First-principles data

cubic cadmium pyrovanadate [Fd-3m, #227] by r2SCAN+U → unit cell volume 977.7 Å³, number of atoms in the cell 88
Fe5Co2Ni5 [C2/m] by EAM (force field) → unit cell volume (24 atoms) 270.1 Å³, volume per atom 11.26 Å³
orthorhombic Be4Se3S [Amm2, #38] by r2SCAN-L → unit cell volume 275.7 Å³, number of formula units Z 2, volume per atom 17.23 Å³
orthorhombic Mg3CdO4 (magnesium cadmium oxide) [Cmmm, #65] by DFT-PBEsol → unit cell volume 166.0 Å³, number of atoms in the cell 16
orthorhombic LaBiAl2O6 (lanthanum bismuth aluminum oxide) [Imm2, #44] by MACE-MPA-0 (machine-learned potential) → unit cell volume 225.3 Å³, number of formula units Z 2, volume per atom 11.26 Å³
CeRe3B2 [P6/mmm] by DFT-r2SCAN → unit cell volume (Z = 1) 83.52 Å³
rhombohedral Zn6SbBrO12 [R-3, #148] by r2SCAN+rVV10 → unit cell volume (hexagonal axes, Z = 3) 660.0 Å³
orthorhombic CsRb2InAs2 (cesium rubidium indium arsenide) [Ibam, #72] by r2SCAN+rVV10 → unit cell volume (Z = 4) 904.8 Å³
Hg2PI [P3m1] by PBEsol+D3(BJ) → unit cell volume 120.1 Å³, number of atoms in the cell 4
hexagonal YNi3Si2 (yttrium nickel silicide) [P6/mmm, #191] by PBEsol+U → unit cell volume (6 atoms) 81.36 Å³
zinc-blende beryllium selenide [F-43m, #216] by PET-MAD-S 1.6+D3(BJ) (machine-learned potential) → unit cell volume 135.3 Å³, number of atoms in the cell 8, volume per atom 16.91 Å³
rhombohedral MgPbSeTe [R3m, #160] by DFT-PBE → unit cell volume (hexagonal axes, Z = 3) 337.9 Å³, volume per atom 28.16 Å³
Zr2GaSe4 [P2/m] by MACE-MPA-0 (machine-learned potential) → unit cell volume 182.0 Å³, number of formula units Z 1, volume per atom 26.00 Å³
monoclinic Ag2S2O5 [C2, #5] by r2SCAN+rVV10 → unit cell volume (Z = 14) 1736 Å³
tetragonal beryllium sulfide [P4_2/mnm, #136] by DFT-PBEsol → unit cell volume (Z = 4) 118.6 Å³, volume per atom 14.82 Å³
SrCa2SnS4 [R-3m] by DFT-r2SCAN → unit cell volume (hexagonal axes) 594.5 Å³, number of formula units Z 3
trigonal CdHgBe4S6 (cadmium mercury beryllium sulfide) [P3m1, #156] by DFT-PBEsol → unit cell volume 208.0 Å³, number of atoms in the cell 12
orthorhombic Ba2MgSe3 (barium magnesium selenide) [Pnma, #62] by r2SCAN+rVV10 → unit cell volume 734.2 Å³, number of formula units Z 4
tetragonal Lu2Ni4SiP3 [P4mm, #99] by DFT-r2SCAN → unit cell volume (10 atoms) 136.3 Å³
cubic Y2SbTe [Fd-3m, #227] by MACE-MPA-0 (machine-learned potential) → unit cell volume (Z = 16) 1907 Å³
Li6In5Ga [P3m1] by DFT-PBE → unit cell volume 235.6 Å³, number of formula units Z 1
YUBi2 [P4/mmm] by DFT-HSE06 → unit cell volume 127.9 Å³, number of formula units Z 1
ScAlCO [R-3m] by DFT-HSE06 → unit cell volume (hexagonal axes) 277.2 Å³, number of atoms in the cell 24
orthorhombic intermetallic Ca2Cu3 [Immm, #71] by DFT-r2SCAN → unit cell volume (Z = 2) 198.1 Å³